Formula; Symmetry; Case; experimental value; Method; Result
SrCeO3; Pnma, No. 62; -; density = 5.854 g/cm³ (perovskite, from unit-cell volume); r²SCAN; "ρ 5.74 g/cm3; energy relative to competing phases 21 meV atom⁻¹; atomization energy per atom 6.29 eV/atom"
TlCuMn2Te4; Ima2; -; -; r2SCAN+rVV10; "ρ 7.00 g/cm3; energy relative to competing phases 96 meV atom⁻¹; atomization energy per atom 3.22 eV/atom; DOS(EF) 0.34 per eV per atom"
NiSi4; R-3m, No. 166; treated as non-magnetic; -; r²SCAN; "ρ 3.68 g/cm3; atomization energy per atom 4.77 eV/atom; DOS(EF) 0.302 per eV per atom"
Zr3Ti2Rh3; P6_3/mcm, No. 193; -; -; r²SCAN; "ρ 7.92 g/cm3; energy relative to competing phases 31 meV atom⁻¹; atomization energy per atom 6.03 eV/atom; DOS(EF) 0.90 per eV per atom"